DFT results

WMoS2Se2 (P3m1, no. 156) by LDA -> cell volume 108.7 Å³, number of atoms in the cell 6
SrLa2SnC (P4/mmm) by r2SCAN -> cell volume (5 atoms) 145.1 Å³, volume per atom 29.01 Å³